DFT results

* arsenene/SnS₂ van der Waals heterostructure: r2SCAN+rVV10 binding energy Eb 11.78 meV/Å², interlayer distance 3.556 Å, interface dipole (ID) 0.029 eV
* AlOCl/SnSe₂ van der Waals heterostructure: r2SCAN+rVV10 binding energy Eb 10.7 meV/Å², interlayer distance 3.46 Å, interface dipole (ID) -0.0842 eV
* ZrSeS/W₀.₅Mo₀.₅Se₂ van der Waals heterostructure: r2SCAN+rVV10 binding energy Eb 15.58 meV/Å², interlayer distance 3.40 Å, interface dipole (ID) 0.092 eV